BaAg2Al6 (P4/mmm) was studied in DFT (r2SCAN), where its imaginary dielectric function ε_2 (interband only) at 3 eV equals 12 and its imaginary dielectric function ε_2 (interband only) at 5 eV equals 2.3.
BiIn4SnS8 (R3m) was studied in r2SCAN+rVV10, where its imaginary dielectric function ε_2 (interband only) at 0.5 eV equals 0.02, its imaginary dielectric function ε_2 (interband only) at 0.75 eV equals 1.1, its imaginary dielectric function ε_2 (interband only) at 1 eV equals 2.8, its imaginary dielectric function ε_2 (interband only) at 1.25 eV equals 0.47, its imaginary dielectric function ε_2 (interband only) at 1.5 eV equals 0.72 and its imaginary dielectric function ε_2 (interband only) at 2 eV equals 4.2.
La4O3N (Cmmm) was studied in DFT (r2SCAN), where its imaginary dielectric function ε_2 (interband only) at 0.5 eV equals 13, its imaginary dielectric function ε_2 (interband only) at 0.75 eV equals 3.1, its imaginary dielectric function ε_2 (interband only) at 1 eV equals 1.0, its imaginary dielectric function ε_2 (interband only) at 1.25 eV equals 0.43, its imaginary dielectric function ε_2 (interband only) at 1.5 eV equals 0.23 and its imaginary dielectric function ε_2 (interband only) at 2 eV equals 1.0.
Within DFT (r2SCAN), NiRu4Ir4 (I4/mmm) is found to have an imaginary dielectric function ε_2 (interband only) at 3 eV of 22 and an imaginary dielectric function ε_2 (interband only) at 5 eV of 5.8.
Within DFT (r2SCAN), TiRu6Ga5 (Cmmm) is found to have an imaginary dielectric function ε_2 (interband only) at 0.5 eV of 66, an imaginary dielectric function ε_2 (interband only) at 0.75 eV of 32, an imaginary dielectric function ε_2 (interband only) at 1 eV of 17, an imaginary dielectric function ε_2 (interband only) at 1.25 eV of 11, an imaginary dielectric function ε_2 (interband only) at 1.5 eV of 8.4 and an imaginary dielectric function ε_2 (interband only) at 2 eV of 10.
Y6RuS4 (Cmcm) was studied in DFT (r2SCAN), where its imaginary dielectric function ε_2 (interband only) at 3 eV equals 6.1 and its imaginary dielectric function ε_2 (interband only) at 5 eV equals 5.6.
YScCTe (P-3m1) was studied in DFT (r2SCAN), where its imaginary dielectric function ε_2 (interband only) at 0.5 eV equals 4.7, its imaginary dielectric function ε_2 (interband only) at 0.75 eV equals 1.0, its imaginary dielectric function ε_2 (interband only) at 1 eV equals 5.4, its imaginary dielectric function ε_2 (interband only) at 1.25 eV equals 8.3, its imaginary dielectric function ε_2 (interband only) at 1.5 eV equals 11 and its imaginary dielectric function ε_2 (interband only) at 2 eV equals 11.
Within DFT (r2SCAN), SrIr2SiAs (I4mm) is found to have an imaginary dielectric function ε_2 (interband only) at 0.5 eV of 13, an imaginary dielectric function ε_2 (interband only) at 0.75 eV of 31, an imaginary dielectric function ε_2 (interband only) at 1 eV of 23, an imaginary dielectric function ε_2 (interband only) at 1.25 eV of 16, an imaginary dielectric function ε_2 (interband only) at 1.5 eV of 15 and an imaginary dielectric function ε_2 (interband only) at 2 eV of 16.
Sm5Ge3C (P6_3/mcm) was studied in DFT (r2SCAN), where its imaginary dielectric function ε_2 (interband only) at 0.5 eV equals 28, its imaginary dielectric function ε_2 (interband only) at 0.75 eV equals 23, its imaginary dielectric function ε_2 (interband only) at 1 eV equals 29, its imaginary dielectric function ε_2 (interband only) at 1.25 eV equals 17, its imaginary dielectric function ε_2 (interband only) at 1.5 eV equals 16 and its imaginary dielectric function ε_2 (interband only) at 2 eV equals 15.
Within DFT (r2SCAN), LaMgNiSi2 (I-4m2) is found to have an imaginary dielectric function ε_2 (interband only) at 3 eV of 14 and an imaginary dielectric function ε_2 (interband only) at 5 eV of 11.
Within DFT (r2SCAN), V2MoZn (P4/mmm) is found to have an imaginary dielectric function ε_2 (interband only) at 3 eV of 22 and an imaginary dielectric function ε_2 (interband only) at 5 eV of 11.
SrZn11Al (C2/m) was studied in DFT (r2SCAN), where its imaginary dielectric function ε_2 (interband only) at 3 eV equals 12 and its imaginary dielectric function ε_2 (interband only) at 5 eV equals 3.3.
Cu8Ge3 (C2/m) was studied in DFT (r2SCAN), where its imaginary dielectric function ε_2 (interband only) at 3 eV equals 9.8 and its imaginary dielectric function ε_2 (interband only) at 5 eV equals 8.4.
Within DFT (r2SCAN), MgZr6Zn (Pm-3) is found to have an imaginary dielectric function ε_2 (interband only) at 3 eV of 10 and an imaginary dielectric function ε_2 (interband only) at 5 eV of 6.2.
Y2MoCoSi2C (Cm) was studied in DFT (r2SCAN), where its imaginary dielectric function ε_2 (interband only) at 0.5 eV equals 53, its imaginary dielectric function ε_2 (interband only) at 0.75 eV equals 23, its imaginary dielectric function ε_2 (interband only) at 1 eV equals 27, its imaginary dielectric function ε_2 (interband only) at 1.25 eV equals 26, its imaginary dielectric function ε_2 (interband only) at 1.5 eV equals 19 and its imaginary dielectric function ε_2 (interband only) at 2 eV equals 18.
MgAu5Al (P4/mmm) was studied in DFT (r2SCAN), where its imaginary dielectric function ε_2 (interband only) at 3 eV equals 6.0 and its imaginary dielectric function ε_2 (interband only) at 5 eV equals 4.0.